First-principles data

Crystal	Symmetry	Method	Unit cell volume (12 atoms) [Å³]	Volume per atom [Å³]
Nb1 Sc1 Si1	Pnma	DFT-PBEsol	213.1	17.76